r²SCAN+rVV10 gives monoclinic P (#12) a minimum P–P interatomic distance of 2.19 angstrom. r2SCAN meta-GGA predicts that hexagonal Ti2Fe3Sn (#194) has a lightness (L*) of 79, an a* of 2, a yellowness (b*) of 2 and a C* of 2.